Simulation summary

PET-OMat-S (machine-learned potential) gives GeBiSbTe4 (I-4m2) a cell volume of 464.4 Å³ and a number of formula units Z of 2.

PBEsol predicts that tetragonal strontium molybdate has a unit cell volume (Z = 4) of 345.9 Å³.

PBE+U gives NaFeTlO3 (Fddd) a unit cell volume of 1237 Å³, a number of formula units Z of 16 and a volume per atom of 12.89 Å³.

HSE06 gives uranium arsenide (P63/mmc) a volume of the conventional unit cell of 129.7 Å³ and a number of atoms in the cell of 4.